Computed values

## Ag3CuAl4 (No. 123)
r²SCAN results
cell volume (8 atoms): 125.2 Å³

## zinc-blende SiGe (F-43m)
CHGNet 0.3.0 (machine-learned potential) results
unit cell volume: 177.0 Å³
number of formula units Z: 4
volume per atom: 22.13 Å³

## Al4P2AsSb (No. 160)
GGA-PBEsol results
unit-cell volume (hexagonal axes): 552.9 Å³
number of formula units Z: 3

## AuInO2 (No. 194)
r²SCAN results
unit-cell volume: 118.0 Å³
number of atoms in the cell: 8
volume per atom: 14.75 Å³

## ordered HfSi0.75Ge0.25S (No. 121)
PET-OMAD-S (machine-learned potential) results
volume of the conventional unit cell (24 atoms): 393.1 Å³

## Ti3Ru4Ge4 (No. 71)
GGA-PBEsol results
unit-cell volume: 335.3 Å³
number of atoms in the cell: 22

## KMgVO4 (Pnma)
r²SCAN results
cell volume V (Z = 4): 370.2 Å³
volume per atom: 13.22 Å³

## V3WO4(AsO4)4 (No. 3)
r²SCAN+rVV10 results
cell volume V: 321.2 Å³
number of atoms in the cell: 28

## LaCoO3 (lanthanum cobalt oxide) (No. 62)
GGA-PBEsol results
unit cell volume (20 atoms): 216.8 Å³

## LaGdO2Se (No. 156)
MACE-MPA-0 (machine-learned potential) results
cell volume: 98.03 Å³
number of formula units Z: 1

## KHg4In6 (P4/mmm)
GGA-PBE results
unit-cell volume: 333.2 Å³
number of atoms in the cell: 11
volume per atom: 30.29 Å³

## CeZn2Al2 (No. 139)
r²SCAN results
unit cell volume: 191.4 Å³
number of atoms in the cell: 10